La₂AuGa₃ in Pmm2, No. 25 by r²SCAN -> energy above the convex hull 51 meV/atom, cohesive energy (E_coh) 4.11 eV/atom, density of states at the Fermi energy 0.65 per eV per atom, bare linear specific-heat coefficient γ_b 9.18 mJ/(mol K²), density 7.81 g/cm3, formation enthalpy with spin-orbit coupling -0.827 eV/atom